Compound & Symmetry & Functional & Result \\
\hline
monoclinic ScCuS2 & #10 & r²SCAN & nearest-neighbour bond length d(Cu–S) 2.29 Å; nearest-neighbour bond length d(Sc–S) 2.58 Å \\
trigonal SbS2O8 & #164 & r2SCAN+rVV10 & nearest-neighbour bond length d(S–O) 1.42 Å; nearest-neighbour bond length d(Sb–O) 2.08 Å \\